crystal  theory  remark  vibrational entropy at 300 K [k_B per atom]  phonon zero-point energy [meV atom⁻¹]
amorphous Ge23Te66Se11  r²SCAN+rVV10  a learned potential made the glass  5.68  20.7
a-Hf-Y-Si-O-N (cation ratio Hf:Y:Si = 58:33:9, N/(N+O) = 0.22)  r²SCAN+rVV10  a learned potential made the glass  2.45  68.1
Co–Fe–B amorphous alloy (52 at.% Co, 33 at.% Fe and 15 at.% B)  r2SCAN  a learned potential made the glass  3.19  45.5
a-As–Se–S (9 at.% As, 6 at.% Se and 85 at.% S)  r²SCAN+rVV10  a learned potential made the glass  4.07  40.7